Simulation summary

GW (G0W0 from PBE) gives rock-salt MgS [Fm-3m] a calculated smallest direct gap of 5.231 eV. r2SCAN+D3(BJ) predicts that a 2D slab of CdCl2-type MgCl<sub>2</sub> (2 layers) has a cleavage energy of 0.21 J m⁻².